Computed values

crystal	space group	system	method	remark	result
CeYN2	R-3m	-	HSE06	-	calculated band gap 0.00 eV
Cs3Tb2DyS6 (cesium terbium dysprosium sulfide)	#12	antisite Cs on the Tb sublattice (Cs_Tb)	r²SCAN+rVV10 with HSE06 band edges	further charges may be stable; 4f levels left out	transition level above valence band (-1/-2) 1.16 eV; transition level below conduction band (-1/-2) 1.83 eV